## Br3 Cl2 Tl5 (C2/m)
r2SCAN+rVV10 results
formation energy from the elements: -1.12 eV atom⁻¹